Computed values

| crystal | space group | system | method | remark | result |
|---|---|---|---|---|---|
| cadmium silicon phosphide chalcopyrite | - | Al substituting for Si | HSE06 | further charges may be stable | transition level (+1/−1) above Ev 0.16 eV; transition level (+1/−1) below Ec 1.85 eV |
| barium zirconate (BaZrO3) | R-3c, no. 167 | Ba-on-Zr antisite | r2SCAN with HSE06 band edges | - | number of unpaired electrons per defect of charge +3 1; number of unpaired electrons per defect of charge +2 0.00; number of unpaired electrons per defect of charge 0 0.00; number of unpaired electrons per defect of charge -2 0.00 |
| Na2PdO2 | Immm | O vacancy, in the growth that favours it most | r2SCAN with HSE06 band edges | - | defect formation energy E^f for a mid-gap Fermi level 1.15 eV |
| monoclinic hafnia | - | C at an interstitial site | HSE06 | further charges may be stable | E_ZPL (hole capture, initial charge +1) 3.51 eV; relaxation energy for hole capture in charge state +1 1.70 eV; PL band maximum ħω_max for radiative capture of a VBM hole in charge state +1 1.81 eV; free-to-bound emission linewidth at 300 K (hole capture in charge state +1) 0.92 eV |
| VPd4Al | P4/mmm | - | r2SCAN | - | real dielectric function ε1(633 nm) -10; dielectric loss factor ε″ at 633 nm wavelength 19 |
| La2Rh4AuSn3 | P-4m2, no. 115 | - | r2SCAN | - | average atomic basin volume of lanthanum from Bader analysis 22.3 Å^3; average atomic basin volume of rhodium from Bader analysis 21.6 Å^3; average atomic basin volume of gold from Bader analysis 22.3 Å^3; average atomic basin volume of tin from Bader analysis 20.4 Å^3 |
| NaCl2 | I4/mmm, no. 139 | - | HLE16 | - | direction-averaged optical dielectric constant 2.328; n_avg (long-wavelength limit, mean over directions) 1.526; extraordinary minus ordinary refractive index 0.456 |
| CoPt2AgAl4 | Pmmm, no. 47 | - | mBEEF | doubtful: it includes the strain energy of another functional's geometry | formation energy -0.76 eV per atom |
| Y2Sc2ZrP3 | C2/m, no. 12 | - | r2SCAN+rVV10 | the magnetic order is undecided | magnetic moment 0.00 μB per atom |
| C16H21NOTi | P-1, no. 2 | - | HSE06 | - | calculated E_gap 3.54 eV |
| Ca6Al3GaAs8 | P1, no. 1 | - | HSE06 | doubtful: it includes the strain energy of another functional's geometry | energy of mixing ΔE_mix (reference states: Ca3Al2As4 and Ca3Ga2As4, both in space group C2/c) 0.017 meV/atom |
| Ba2ZnNpS5 | Cmc21 | - | r2SCAN+rVV10 | - | size of the spin moment per neptunium atom with spin-orbit interaction included 2.75 μ_B |
| AgScGeO4 | I-4, no. 82 | - | PBEsol | - | directional harmonic mean hole mass ⟨1/mh*⟩⁻¹ 4.248 m_0; Voigt–Reuss–Hill shear modulus 12.81 GPa; VRH Young's modulus 36.00 GPa; C11 78.64 GPa; C12 52.22 GPa |
| CaMgLa2 | Fm-3m | - | HSE06 | - | lowest zone-center optical phonon frequency (negative if imaginary) 99.18 cm⁻¹ |
| SiGe(110)–Pd2Ge interface | - | - | r2SCAN with HSE06 band edges | - | n-type SBH 0.772 eV; p-type SBH 0.262 eV |
| gadolinium oxytelluride (Gd2O2Te) | I4/mmm, no. 139 | - | HSE06 | - | calculated smallest direct band-gap energy Eg,dir 3.00 eV; calculated band gap including spin-orbit coupling 1.96 eV |
| ZrTi2C2 | R-3m, no. 166 | (01-12) face, outermost layer Ti, subsurface C | r2SCAN | - | vacuum work function 2.75 eV |
| MnAlF5 | C2/c | - | r2SCAN+U | - | stiffness coefficient c46 -12.1 GPa |
| Ta3CrGa2C2 | P3m1, no. 156 | - | r2SCAN | - | electric field gradient (EFG) Vzz at chromium nuclei 0.44 ×10²¹ V/m²; Cr quadrupolar asymmetry parameter ηQ 0.00; Cr quadrupolar coupling magnitude 1.58 MHz; Cr NQR frequency ν_NQR (highest line) 0.791 MHz |
| Y2ScInS6 | R3, no. 146 | Y-site vacancy, Wyckoff position 3a (0, 0, 0.5) | r2SCAN with HSE06 band edges | further charges may be stable | transition level (+3/+1) above Ev 0.65 eV; transition level (+3/+1) below Ec 2.00 eV; transition level (+1/−3) above Ev 1.25 eV; transition level (+1/−3) below Ec 1.40 eV |
| NbVIr2 | P4/mmm | - | PBEsol | without LO-TO splitting | highest phonon wavenumber at q = 0 (without LO–TO splitting) 301 cm⁻¹ |
| AsSBr | P2_1/c, no. 14 | - | r2SCAN+rVV10 | - | mass-specific isochoric heat capacity at 298 K 0.372 kJ/(kg K) |
| KNa3Au2Sb2 | Pm, no. 6 | - | r2SCAN+rVV10 shifted to the HSE06 gap | - | calculated energy difference ΔE (absorption onset minus band gap) 0.45 eV; photon energy at which the direct absorption coefficient reaches 10 μm⁻¹ 1.42 eV; 589 nm absorption coefficient due to k-conserving transitions 24 per μm; photovoltaic efficiency limit of a 0.5 μm film from direct optical transitions 18.3 % |
| BeSnAsP | I2_12_12_1, no. 24 | H at an interstitial site | r2SCAN with HSE06 band edges | - | transition level (+1/−1) above Ev 0.91 eV; transition level (+1/−1) below Ec 0.47 eV |